DFT results

[BLYP] defect chalcopyrite cadmium thiogallate (space group I-4): volume of the conventional unit cell = 352.4 Å³, number of formula units Z = 2, volume per atom = 25.17 Å³
[MACE-MPA-0 (machine-learned potential)] NiZrSi2 (space group P4/mmm): volume of the conventional unit cell = 57.17 Å³, number of atoms in the cell = 4, volume per atom = 14.29 Å³
[r²SCAN] Mo6ZrCs8O24 (space group C2/m): volume of the conventional unit cell (78 atoms) = 1603 Å³
[MACE-MPA-0 (machine-learned potential)] AlZn2LiO4 (space group I-42m): volume of the conventional unit cell = 183.2 Å³, number of atoms in the cell = 16, volume per atom = 11.45 Å³
[PBE] Ru2Sc (space group Fd-3m): volume of the conventional unit cell = 394.3 Å³, number of formula units Z = 8, volume per atom = 16.43 Å³
[PBEsol] SnZr2HfO8 (space group I-42m): volume of the conventional unit cell = 268.1 Å³, number of formula units Z = 2
[PBEsol] Zn3Ta (space group P6_3/mmc): volume of the conventional unit cell = 231.3 Å³, number of formula units Z = 4
[PBEsol] PbMgLi2Se4 (space group I-4): volume of the conventional unit cell = 416.2 Å³, number of atoms in the cell = 16
[r²SCAN] FeNi2Pt8 (space group C2/m): volume of the conventional unit cell (Z = 2) = 315.7 Å³
[PBEsol] MnFe6Pt (space group P4/mmm) (remark: doubtful): volume of the conventional unit cell (Z = 1) = 89.84 Å³
[LDA] Al3GaSb4 (space group P3m1): volume of the conventional unit cell = 225.8 Å³, number of formula units Z = 1, volume per atom = 28.23 Å³
[PBEsol] Ba4Zn4SiGePb2 (space group Imm2): volume of the conventional unit cell = 698.8 Å³, number of formula units Z = 2